DFT results

GGA-PBEsol gives orthorhombic SiZrO4 [Cmmm] a unit cell volume of 122.9 Å³ and a number of formula units Z of 2.
r²SCAN predicts that orthorhombic LaCoC2 (lanthanum cobalt carbide) [Amm2] has a unit cell volume (8 atoms) of 108.9 Å³.
MACE-MPA-0 (machine-learned potential) gives orthorhombic Co4HfTiSi4 (cobalt hafnium titanium silicide) [Cmmm] a volume of the unit cell of 265.5 Å³ and a number of formula units Z of 2.
GGA-PBE predicts that tetragonal intermetallic TiNiAl2 [I4/mmm] has a unit cell volume of 113.6 Å³ and a number of atoms in the cell of 8.
SevenNet-0 (machine-learned potential) gives tetragonal TiFeCoSi (titanium iron cobalt silicide) [P42/mmc] a cell volume of 92.73 Å³, a number of formula units Z of 2 and a volume per atom of 11.59 Å³.
MS1 gives Y2TaNbSi2 [P-4m2] a cell volume V of 124.2 Å³, a number of formula units Z of 1 and a volume per atom of 20.70 Å³.
HSEsol predicts that molybdenum (Mo) has a cell volume V (2 atoms) of 30.32 Å³.
GGA-PBE gives monoclinic HgMnS2 (mercury manganese sulfide) [Cm] a unit cell volume of 191.1 Å³, a number of atoms in the cell of 8 and a volume per atom of 23.88 Å³.
vdW-DF2 gives tetragonal B2NP [P-4m2] a unit cell volume (Z = 2) of 72.00 Å³ and a volume per atom of 9.000 Å³.
r2SCAN+D3(BJ) predicts that trigonal Sb4TeSe3Cl4 [P3m1] has a volume of the conventional unit cell (12 atoms) of 352.9 Å³ and a volume per atom of 29.41 Å³.
r2SCAN+rVV10 predicts that alpha-PbO2-type germania has a cell volume V (12 atoms) of 110.4 Å³.
HSE gives Hg2SiSe4 [I-42m] a conventional cell volume of 395.6 Å³ and a number of formula units Z of 2.
r²SCAN gives rhombohedral KNiPo2 [R-3m] a unit-cell volume (hexagonal axes) of 363.8 Å³ and a number of atoms in the cell of 12.
r2SCAN+D4 predicts that PtI2 [R-3] has a cell volume (hexagonal axes, 54 atoms) of 1792 Å³.
EAM (force field) gives tetragonal intermetallic Ni7Al [I4/mmm] a unit cell volume (Z = 2) of 175.2 Å³.
BEEF-vdW predicts that tetragonal NpRh2Ge2 (neptunium rhodium germanide) [I4/mmm] (remark: doubtful: the cell isn't fully relaxed) has a unit cell volume of 182.7 Å³ and a number of formula units Z of 2.